According to the study of a defect (r2SCAN, along one configuration coordinate), substitutional Mg on the Zr site in tetragonal Zr3TiO8 (No. 121) has a width of the defect's emission band at half its height, at 300 K of 0.68 eV and a defect's Huang-Rhys factor of 24.7.

According to the study of a defect (r2SCAN, along one configuration coordinate), substitutional Sn on the Sc site in monoclinic Sr2Sc2O5 (No. 12) has a width of the defect's emission band at half its height, at 300 K of 0.69 eV and a defect's Huang-Rhys factor of 22.9.